Calculated properties

We ran r2SCAN meta-GGA on La2AgPO2 [C2/m] and found that its unit cell volume is 541.2 Å³ and its number of formula units Z is 4.
When BaBeSnO4 [Cm] is calculated with MACE-MPA-0 (machine-learned potential), the unit cell volume is 231.0 Å³ and the number of formula units Z is 2.
When Rb4RhO4 [C2/m] is calculated with DFT (PBEsol), the unit cell volume (18 atoms) is 374.2 Å³.
When MgHfSb [P4/nmm] is calculated with PET-OMAD-S (machine-learned potential), the unit cell volume (6 atoms) is 134.2 Å³ and the volume per atom is 22.36 Å³.
When Be2Ge2P3Bi [C2] is calculated with HSE06 hybrid DFT, the unit cell volume is 312.7 Å³ and the number of atoms in the cell is 16.
When CsLuS2O8 [C2/m] is calculated with DFT (PBE), the unit cell volume is 448.1 Å³ and the number of atoms in the cell is 24.
When rock-salt GaP [Fm-3m] is calculated with HSE12s, the unit cell volume (8 atoms) is 133.0 Å³.
We ran r2SCAN+rVV10 on Cs5V2Cl9 [F222] and found that its unit cell volume is 2050 Å³ and its number of atoms in the cell is 64.
We ran DFT (PBE) on ideal beta-cristobalite germania [Fd-3m] and found that its unit cell volume is 516.6 Å³ and its number of formula units Z is 8.
When Cr4SnS8 [F-43m] is calculated with DFT (PBEsol), the unit cell volume is 997.6 Å³ and the number of formula units Z is 4.
When NaLuSi2O6 [C2/c] is calculated with DFT (PBE), the unit cell volume (Z = 4) is 505.2 Å³ and the volume per atom is 12.63 Å³.
We ran r2SCAN meta-GGA on Ag2Nb3O7F3 [P21] and found that its unit cell volume is 388.2 Å³ and its number of formula units Z is 2.
When CdBe15Te8S8 [C2] is calculated with r2SCANh, the unit cell volume is 1200 Å³, the number of atoms in the cell is 64 and the volume per atom is 18.75 Å³.
We ran HSE06 hybrid DFT on BaSrAl2F10 [Imm2] and found that its unit cell volume is 433.5 Å³ and its number of formula units Z is 2.
We ran r2SCAN+SOC on Fr2ZnH4 [I4/mmm] and found that its unit cell volume (14 atoms) is 273.1 Å³.
When Ba16NiZn2Si29 [Pmm2] is calculated with DFT (PBEsol), the unit cell volume is 1166 Å³, the number of formula units Z is 1 and the volume per atom is 24.29 Å³.
We ran r2SCAN meta-GGA on Hf10Si6C [P-31m] and found that its unit cell volume is 292.8 Å³, its number of formula units Z is 1 and its volume per atom is 17.22 Å³.
When AgCuGa2Te2Se2 [C2] is calculated with r2SCAN+D3(BJ), the unit cell volume (16 atoms) is 409.7 Å³.
We ran r2SCAN meta-GGA on LaZn2In [Cmcm] and found that its unit cell volume (Z = 4) is 355.8 Å³.
When NaMn4HTe4 [I-4] is calculated with r2SCAN meta-GGA, the unit cell volume (Z = 2) is 462.4 Å³.
When Au2CdSiSe4 [Pmn21] is calculated with MACE-MPA-0+D3(BJ) (machine-learned potential), the unit cell volume is 392.2 Å³ and the number of atoms in the cell is 16.
When V8WGe [R-3m] is calculated with r2SCAN meta-GGA, the unit cell volume (hexagonal axes) is 411.3 Å³ and the number of formula units Z is 3.
When Ca4Zr4O11 [Amm2] is calculated with DFT (PBEsol), the unit cell volume is 524.5 Å³, the number of formula units Z is 2 and the volume per atom is 13.80 Å³.
When Sr3Sc4O9 [R-3] is calculated with rigid-ion Morse (force field), the unit cell volume (hexagonal axes) is 670.5 Å³ and the number of formula units Z is 3.